Computed values

Formula & Symmetry & Method & Electronic density of states near the Fermi level (within about 0.2 eV) [states/eV per atom] & Spin polarisation in the vicinity of the Fermi level [%] & Maximum atom-resolved spin moment [μB] \\
\hline
Pt$_5$Fe$_4$ & I4/mmm & v2-sregTM & 1.029 & -58.25 & 3.052 \\